First-principles data

Ca2Ni9Ga (Cmmm) was studied in r2SCAN, where its abs(C_Q) for Ga equals 38.2 MHz and its highest NQR transition frequency for Ga equals 20.8 MHz.

C22H16N2O2 (P-1) was studied in r2SCAN+rVV10, where its abs(C_Q) for N equals 3.14 MHz and its highest NQR transition frequency for N equals 2.65 MHz.